Task: estimate the r2SCAN meta-GGA result for IrSiS (P21/c).
Answer: Frohlich coupling (hole) 0.18 and Frohlich coupling (electron) 0.32

Task: estimate the r2SCAN meta-GGA result for AgIn5Te4Se4 (No. 111) (remark: By 300 K the gap moves by over half of itself, which is too much for a theory of second order).
Answer: Frohlich coupling (hole) 1.1 and Frohlich coupling (electron) 0.31

Q: What does r2SCAN meta-GGA give for BiInSe2 (R3m)?
A: The Frohlich coupling (hole) is 0.57 and the Frohlich coupling (electron) is 0.55.